DFT results

formula  space group  functional  result
rhombohedral Y4Ge3S12  #161  r2SCAN  conventional cell volume (hexagonal axes, Z = 6) 2473 Å³; volume per atom 21.69 Å³
trigonal rubidium sodium zirconium chloride RbNaZrCl6  #163  r²SCAN+rVV10  volume of the unit cell (Z = 2) 559.4 Å³
tetragonal LaOs2SiP  #107  optB86b-vdW  unit-cell volume (Z = 2) 174.0 Å³; volume per atom 17.40 Å³
orthorhombic zirconium tantalum cobalt boride ZrTaCoB6  #51  r2SCAN  cell volume 160.0 Å³; number of atoms in the cell 18; volume per atom 8.890 Å³
trigonal SrCaLaFe3O9  #156  PBEsol  conventional cell volume (Z = 1) 161.6 Å³
Sm2Tc2O6N  I41md  r2SCAN  conventional cell volume (44 atoms) 557.0 Å³; volume per atom 12.66 Å³
orthorhombic barium gold tin telluride BaAu2SnTe4  #23  r2SCAN  cell volume 570.0 Å³; number of formula units Z 2
orthorhombic sodium borohydride (NaBH4)  #63  PBEsol  unit-cell volume (Z = 4) 229.9 Å³
tetragonal barium strontium gold oxide Ba4SrAu2O8  #139  PBEsol  volume of the conventional unit cell 497.0 Å³; number of atoms in the cell 30; volume per atom 16.57 Å³
rhombohedral thallium scandium telluride TlScTe2  #166  r2SCAN  cell volume (hexagonal axes, 12 atoms) 382.3 Å³
CdPd  Pm-3m  PBE  cell volume 35.27 Å³; number of atoms in the cell 2
Na3LiGe2O6  P1  r2SCAN  unit cell volume 156.1 Å³; number of formula units Z 1
monoclinic KAgC2N2  #12  PET-OMAD-S (machine-learned potential)  conventional cell volume (Z = 2) 282.6 Å³
RbCsAg3AuSb2  Cm  PBEsol  cell volume V 583.5 Å³; number of atoms in the cell 16
rhombohedral Co4Ag3Pd intermetallic  #166  PBEsol  conventional cell volume (hexagonal axes, Z = 3) 322.9 Å³
TiMo2AlC2  P63/mmc  HISS  conventional cell volume 140.9 Å³; number of formula units Z 2; volume per atom 11.74 Å³
hexagonal YNi3Au2 intermetallic  #191  PBEsol  unit-cell volume (6 atoms) 93.94 Å³
cubic tungsten carbide (WC)  #225  MACE-MPA-0 (machine-learned potential)  volume of the conventional unit cell (8 atoms) 81.70 Å³
Zn6SnO8  Fm-3m  PBEsol  unit cell volume 641.1 Å³; number of formula units Z 4; volume per atom 10.68 Å³
NaTiSb  P4/nmm  PBE  conventional cell volume (Z = 2) 149.4 Å³
monoclinic rubidium indium antimonide Rb2In2Sb3  #14  r²SCAN+rVV10  conventional cell volume (Z = 8) 2050 Å³
tetragonal titanium orthosilicate (TiSiO4)  #109  SevenNet-0+D3(BJ) (machine-learned potential)  unit cell volume 219.2 Å³; number of formula units Z 4
GdCuSi  P4/nmm  BEEF-vdW  cell volume V 114.3 Å³; number of atoms in the cell 6
tetragonal tungsten molybdenum oxide WMo2O6  #136  r2SCAN  unit-cell volume (Z = 2) 200.0 Å³
orthorhombic Co2Pt3Cu7 intermetallic  #65  MACE-MPA-0 (machine-learned potential)  unit cell volume 309.7 Å³; number of atoms in the cell 24; volume per atom 12.91 Å³
tetragonal titanium monoselenide (TiSe)  #123  LDA  unit cell volume (Z = 1) 31.23 Å³; volume per atom 15.61 Å³
Ta2Nb2Ru5  Immm  PBEsol  unit cell volume (18 atoms) 275.1 Å³; volume per atom 15.28 Å³
HfPd2Cu  P4/mmm  PBEsol  unit cell volume (4 atoms) 60.34 Å³
rhombohedral In4Ga3As6Sb  #160  r2SCAN  unit cell volume (hexagonal axes, Z = 3) 1131 Å³
trigonal Sn3Si3Bi  #143  r2SCAN  unit-cell volume 2051 Å³; number of atoms in the cell 70
Li2CdRe2N6  R3  PBE  volume of the unit cell (hexagonal axes) 384.8 Å³; number of atoms in the cell 33
Hf3NbTi2N6  C2/m  r2SCAN  volume of the unit cell (24 atoms) 258.9 Å³; volume per atom 10.79 Å³